Simulation summary

At the r2SCAN level, UIrO6 in R-3 shows a cell volume V (hexagonal axes, 24 atoms) of 345.8 Å³ and a volume per atom of 14.41 Å³.
At the PBEsol level, Mg₃ZnTe₄ in P4̄3m shows a cell volume V of 255.1 Å³ and a number of atoms in the cell of 8.
At the MACE-MPA-0 (machine-learned potential) level, B1 lanthanum nitride shows a cell volume V (8 atoms) of 149.0 Å³ and a volume per atom of 18.62 Å³.
According to PET-OMat-S (machine-learned potential), Li3CrS4 in P-43m has a cell volume V (Z = 1) of 207.8 Å³ and a volume per atom of 25.97 Å³.
According to r2SCAN, Y₅Fe₂ in C2/c has a cell volume V of 748.7 Å³ and a number of atoms in the cell of 28.
According to PBEsol, VCo₂Si₃ in R3m has a cell volume V (hexagonal axes, 18 atoms) of 230.0 Å³ and a volume per atom of 12.78 Å³.
According to PBEsol, double perovskite Cs₂NaInBr₆ has a cell volume V (Z = 4) of 1360 Å³.
At the PBE level, BaFe₂P₂O₈ in P1̄ shows a cell volume V (Z = 1) of 165.6 Å³.
At the r2SCAN level, HfTiNbCu in P4mm shows a cell volume V (4 atoms) of 68.33 Å³.
According to r2SCAN, NaYSeTe in I2₁2₁2₁ (remark: doubtful: it relaxed to a cell whose proportions differ from the given one's by over 8%) has a cell volume V of 541.1 Å³, a number of atoms in the cell of 16 and a volume per atom of 33.82 Å³.
According to MS1, Pd₃Au₃InSb in Pm has a cell volume V of 136.0 Å³ and a number of formula units Z of 1.
According to r2SCAN+U, LaTiSbO₆ in P312 has a cell volume V (9 atoms) of 122.9 Å³.
According to r2SCAN+U, K₃MnO₃ in P2₁/c has a cell volume V (Z = 4) of 506.0 Å³.
At the HSE06 level, chalcopyrite beryllium silicon nitride shows a cell volume V of 132.3 Å³ and a number of formula units Z of 4.
At the LDA level, nickel monophosphide in Cmcm shows a cell volume V (Z = 4) of 91.76 Å³.
According to r2SCAN, lithium aluminum oxide in Fmm2 has a cell volume V (32 atoms) of 402.2 Å³.
At the r2SCAN level, silica in P6₃22 shows a cell volume V of 188.1 Å³, a number of formula units Z of 4 and a volume per atom of 15.68 Å³.
According to r2SCAN, Co2Pt8ZnCd in I4/mmm has a cell volume V of 353.4 Å³ and a number of formula units Z of 2.
At the PBEsol level, Pb₂HgSn₃S₆ in C2/m shows a cell volume V of 582.6 Å³ and a number of atoms in the cell of 24.
At the LDA level, RhSn in P2₁3 shows a cell volume V of 132.2 Å³ and a number of atoms in the cell of 8.
At the PET-OMat-S (machine-learned potential) level, Ti₂CSn MAX phase in P6₃/mmc shows a cell volume V (Z = 2) of 120.5 Å³ and a volume per atom of 15.06 Å³.
According to r2SCAN+rVV10, SmCrO4Cl in C2/m has a cell volume V of 464.0 Å³ and a number of formula units Z of 4.
According to optB86b-vdW, SrMg₂Se₃ in Immm has a cell volume V of 287.5 Å³ and a number of atoms in the cell of 12.
According to PBEsol, Pd3In in Pm-3m has a cell volume V (Z = 1) of 62.54 Å³.